Simulation summary

Y3O3S (R-3, #148), absolute temperature 300 K by DFT (r2SCAN) -> median free path (heat carriers) 67 nm, median speed (heat carriers) 3.3 km/s, median lifetime (heat carriers) 20 ps
TiOBr (Pmmn, #59), absolute temperature 600 K by r²SCAN+U+rVV10 -> median free path (heat carriers) 7.0 nm, median speed (heat carriers) 2.9 km/s, median lifetime (heat carriers) 2.9 ps
FeAl2Se3S (P1), at 600 K by DFT (r2SCAN) -> median free path (heat carriers) 48 nm, median speed (heat carriers) 2.6 km/s, median lifetime (heat carriers) 17 ps
ScPSe2S2 (P-1), at 300 K by r²SCAN+rVV10 -> median free path (heat carriers) 30 nm, median speed (heat carriers) 2.0 km/s, median lifetime (heat carriers) 12 ps